Computed values

Task: estimate the r2SCAN meta-GGA result for Ga1 Ru2 Sc4 Zn1 [R-3m].
Answer: unit cell volume (hexagonal axes, Z = 3) 414.9 Å³

Task: estimate the r2SCAN meta-GGA result for Al1 Cr2 K1 O8 [C2/m].
Answer: unit cell volume (24 atoms) 347.8 Å³

Q: What does B3LYP give for NdAlO3 [R-3c]?
A: The unit cell volume (hexagonal axes) is 325.5 Å³ and the number of formula units Z is 6.

Task: estimate the HSE06 hybrid DFT result for Cs2RbCrF6 [Fm-3m].
Answer: unit cell volume 790.8 Å³ and number of atoms in the cell 40

Task: estimate the r2SCAN meta-GGA result for Al4 As3 Ga2 Sb3 [P3m1].
Answer: unit cell volume 311.2 Å³ and number of atoms in the cell 12

Q: What does HSE06 hybrid DFT give for Ga2BiSb [P-4m2]?
A: The unit cell volume is 121.8 Å³ and the number of formula units Z is 1.

Q: What does r2SCAN meta-GGA give for ordered AgCl0.5Br0.5 [P3m1]?
A: The unit cell volume is 114.8 Å³ and the number of atoms in the cell is 4.

Q: What does r2SCAN+rVV10 give for Cu1 Ni1 Si2 Y1 [I-4m2]?
A: The unit cell volume is 150.3 Å³ and the number of formula units Z is 2.

Q: What does r2SCAN meta-GGA give for Cu2ZnSnTe2Se2 [C2]?
A: The unit cell volume is 412.5 Å³ and the number of atoms in the cell is 16.

Q: What does r2SCAN meta-GGA give for As1 F6 Sb1 [Fdd2]?
A: The unit cell volume is 2145 Å³ and the number of formula units Z is 16.

Task: estimate the BEEF-vdW result for Ga3 S4 [C2/m].
Answer: unit cell volume (Z = 2) 279.3 Å³

Task: estimate the HSE06 hybrid DFT result for C5 Mo1 Si3 Ti1 [P3m1].
Answer: unit cell volume 113.0 Å³ and number of atoms in the cell 10

Q: What does MS0 give for CaO (calcium oxide) [P63/mmc]?
A: The unit cell volume is 56.28 Å³ and the number of atoms in the cell is 4.

Task: estimate the r2SCAN meta-GGA result for N2 Sn3 Sr9 [P-3m1].
Answer: unit cell volume 437.9 Å³ and number of formula units Z 1

Task: estimate the MACE-MPA-0 (machine-learned potential) result for Ni2 Sc1 Si2 [I4/mmm].
Answer: unit cell volume (Z = 2) 139.8 Å³

Q: What does r2SCAN meta-GGA give for Al2 Ga3 Y1 [C2/c]?
A: The unit cell volume (Z = 4) is 457.2 Å³.

Task: estimate the r2SCAN+rVV10 result for half-Heusler LuPtBi [F-43m].
Answer: unit cell volume (Z = 4) 286.2 Å³

Task: estimate the PBEsol+D3(BJ) result for Al2AsSb [R3m].
Answer: unit cell volume (hexagonal axes, 12 atoms) 307.6 Å³

Task: estimate the MACE-MPA-0 (machine-learned potential) result for C2 Sb1 Sn1 Zr4 [Amm2].
Answer: unit cell volume (Z = 2) 285.7 Å³ and volume per atom 17.85 Å³

Q: What does r2SCAN meta-GGA give for Nb4 Ni3 Os9 [P4/mmm]?
A: The unit cell volume is 227.7 Å³, the number of formula units Z is 1 and the volume per atom is 14.23 Å³.

Q: What does r2SCAN+U give for CuV2O6 (copper metavanadate) [C2]?
A: The unit cell volume is 559.1 Å³ and the number of formula units Z is 4.

Task: estimate the PET-MAD-S 1.6 (machine-learned potential) result for PtGaGe [F-43m].
Answer: unit cell volume 211.0 Å³ and number of formula units Z 4

Q: What does r2SCAN meta-GGA give for ordered PtGe0.4Si0.6 [P4/mmm]?
A: The unit cell volume is 152.4 Å³ and the number of atoms in the cell is 10.

Q: What does r2SCAN meta-GGA give for cubic dicalcium stannide?
A: The unit cell volume is 429.4 Å³, the number of formula units Z is 4 and the volume per atom is 35.78 Å³.

Task: estimate the r2SCAN meta-GGA result for Ba2 Cl2 Mg1 S2 [I4/mmm].
Answer: unit cell volume 389.3 Å³ and number of atoms in the cell 14

Q: What does SevenNet-l3i5+D3(BJ) (machine-learned potential) give for Ba2 Cu1 Ni1 O4 [C2/m]?
A: The unit cell volume (Z = 2) is 253.4 Å³ and the volume per atom is 15.84 Å³.

Task: estimate the r2SCANh result for Ag12 Ga1 Ir11 S24 [P-3m1].
Answer: unit cell volume 940.3 Å³ and number of formula units Z 1

Q: What does DFT (PBE) give for Zr3RuFe [P63/m]?
A: The unit cell volume is 195.6 Å³ and the number of atoms in the cell is 10.

Q: What does DFT (PBEsol) give for C2 Ta1 V1 [Pmm2] (remark: doubtful)?
A: The unit cell volume is 40.86 Å³, the number of formula units Z is 1 and the volume per atom is 10.22 Å³.

Q: What does MACE-MPA-0 (machine-learned potential) give for Ba2 Bi2 O2 Te3 [C2/m]?
A: The unit cell volume is 566.3 Å³ and the number of atoms in the cell is 18.

Q: What does r2SCAN meta-GGA give for Bi2 Hf1 O6 Pb1 [R3]?
A: The unit cell volume (hexagonal axes, 30 atoms) is 470.1 Å³ and the volume per atom is 15.67 Å³.

Q: What does PET-MAD-S 1.6 (machine-learned potential) give for As2 Ga4 N1 Sb1 [Fmm2]?
A: The unit cell volume is 654.8 Å³ and the number of atoms in the cell is 32.